Computed values

- monoclinic V7NbO8 (space group C2/m, No. 12): r2SCAN+U volume of the unit cell (32 atoms) 325.8 Å³
- zinc-blende ZnS (space group F-43m): PET-OMAD-S+D3(BJ) (machine-learned potential) unit cell volume (Z = 4) 149.4 Å³, volume per atom 18.68 Å³
- Co3Ge (space group Pm-3m): DFT (LDA) (remark: doubtful) unit cell volume (4 atoms) 41.61 Å³
- monoclinic NbBaP2O8 (space group C2/m, No. 12): DFT-r2SCAN volume of the conventional unit cell 350.7 Å³, number of formula units Z 2